Calculated properties

[HSE] Lu2 Ni1 O6 Rh1 (P2_1/c): net moment per formula unit = 1.0 μB